Formula	Symmetry	Theory	Result
MgMnO3 ilmenite	-	HSE06 hybrid DFT	total spin moment per formula unit 0.00 μB
W2N (ditungsten nitride)	P63/mmc	r2SCAN+rVV10	magnetic moment per formula unit 0.00 μB
manganese iron cobalt germanide (Mn4Fe3Co8Ge)	Pm-3m	r2SCAN meta-GGA	total spin moment 32.2 μB/formula unit
NaVWO6	Ima2	r2SCAN meta-GGA	total magnetic moment 0.00 μB/formula unit
BaSb2O(BO3)2	Pnma	r2SCAN meta-GGA	total magnetic moment 0.00 μB per formula unit
Ti-Ta-Cu compound TiTaCu	P4/nmm	r2SCAN meta-GGA	net moment 0.00 μB/formula unit
chromium nickel phosphide (Cr3NiP2)	Pmc21	r2SCAN meta-GGA	net moment per formula unit 1.38 μB
Y-Zn-Al compound Y3ZnAl	Cmcm	r2SCAN meta-GGA	total magnetic moment per formula unit 0.00 μB
bismuth iridium oxide (BiIrO3)	Pn-3	r2SCAN+rVV10	total spin moment per formula unit 0.00 μB
LiAg2Al	Fm-3m	r2SCAN meta-GGA	total magnetic moment per formula unit 0.00 μB
P2TeSe2	C2/m	r2SCAN+rVV10	net magnetic moment 0.00 μB per formula unit
Tc-Os-Al compound Tc4Os3Al	C2/m	r2SCAN meta-GGA	net magnetic moment 0.00 μB/formula unit